Crystal; Symmetry; Method; Remark; Result
Sr4Mn3Ge3O15; P6_3/m; r2SCAN+U; has imaginary modes; phonon ω_min (imaginary modes negative) -373 cm-1
CuInZrTeSe2; Cmcm; r2SCAN+rVV10; has imaginary modes; phonon ω_min (imaginary modes negative) -20 cm-1
SrV4O10; Cm; r2SCAN+U; has imaginary modes; "phonon ω_min (imaginary modes negative) -395 cm-1; ω_max 1040 cm-1; highest LO phonon frequency at Γ 1037 cm-1"
cubic double perovskite Sr2MnWO6; -; r2SCAN+U; has imaginary modes; "phonon ω_min (imaginary modes negative) -160 cm-1; ω_max 863 cm-1"
cubic vacancy-ordered double perovskite rubidium hexaiodostannate; -; r2SCAN+rVV10; has imaginary modes; phonon ω_min (imaginary modes negative) -26 cm-1
NaBaYCl6 (sodium barium yttrium chloride); P-31c; r2SCAN+rVV10; has imaginary modes; "phonon ω_min (imaginary modes negative) -12 cm-1; ω_max 304 cm-1; highest LO phonon frequency at Γ 304 cm-1"
Na2Fe(HPO3)2; Pnma; r2SCAN+U; has imaginary modes; "phonon ω_min (imaginary modes negative) -56 cm-1; ω_max 2497 cm-1; highest LO phonon frequency at Γ 2497 cm-1"
beta-cesium tin iodide; -; r2SCAN+rVV10; has imaginary modes; "phonon ω_min (imaginary modes negative) -14 cm-1; ω_max 140 cm-1; highest LO phonon frequency at Γ 134 cm-1"
La3WN5 (lanthanum tungsten nitride); I4/mcm; r2SCAN; has imaginary modes; "phonon ω_min (imaginary modes negative) -152 cm-1; ω_max 952 cm-1"
Sr5Nb5O17 (strontium niobium oxide); Pnnm; r2SCAN; has imaginary modes; phonon ω_min (imaginary modes negative) -40 cm-1
BaNdMn2O5 (barium neodymium manganese oxide); P4/mmm; r2SCAN+U; has imaginary modes; phonon ω_min (imaginary modes negative) -118 cm-1
Bi-IV; Cmce; r2SCAN+rVV10; has imaginary modes; "phonon ω_min (imaginary modes negative) -28 cm-1; ω_max 90 cm-1"
MgTe2F10; Ibam; r2SCAN+rVV10; has imaginary modes; "phonon ω_min (imaginary modes negative) -66 cm-1; ω_max 673 cm-1; highest LO phonon frequency at Γ 673 cm-1"
BaBeSiO4; Cm; r2SCAN; has imaginary modes; "phonon ω_min (imaginary modes negative) -28 cm-1; ω_max 1064 cm-1; highest LO phonon frequency at Γ 1064 cm-1"
Ba2MnTiSe6 (barium manganese titanium selenide); P-3m1; r2SCAN+rVV10; has imaginary modes; phonon ω_min (imaginary modes negative) -24 cm-1
NiTeF2; R-3m; r2SCAN+U+rVV10; has imaginary modes; phonon ω_min (imaginary modes negative) -72 cm-1
SrLa3VO8 (strontium lanthanum vanadium oxide); Cmcm; r2SCAN; has imaginary modes; "phonon ω_min (imaginary modes negative) -67 cm-1; ω_max 892 cm-1; highest LO phonon frequency at Γ 892 cm-1"
Ba3Ti2VO8 (barium titanium vanadium oxide); P-3m1; r2SCAN+U; has imaginary modes; "phonon ω_min (imaginary modes negative) -74 cm-1; ω_max 890 cm-1; highest LO phonon frequency at Γ 880 cm-1"
YRu3Si2; P6/mmm; r2SCAN; has imaginary modes; "phonon ω_min (imaginary modes negative) -113 cm-1; ω_max 467 cm-1"
Li13P4N10Br3; Fm-3m; r2SCAN; has imaginary modes; "phonon ω_min (imaginary modes negative) -62 cm-1; ω_max 1162 cm-1"
Ca(BF4)F; C2/c; r2SCAN; has imaginary modes; "phonon ω_min (imaginary modes negative) -18 cm-1; ω_max 1172 cm-1; highest LO phonon frequency at Γ 1172 cm-1"
InGaP2S8; P222; r2SCAN+rVV10; has imaginary modes; "phonon ω_min (imaginary modes negative) -16 cm-1; ω_max 586 cm-1; highest LO phonon frequency at Γ 582 cm-1"
Ca3Zr3WN8 (calcium zirconium tungsten nitride); R-3m; r2SCAN; has imaginary modes; "phonon ω_min (imaginary modes negative) -158 cm-1; ω_max 699 cm-1"
Sr2InSbO6; C2/m; r2SCAN; has imaginary modes; "phonon ω_min (imaginary modes negative) -71 cm-1; ω_max 755 cm-1"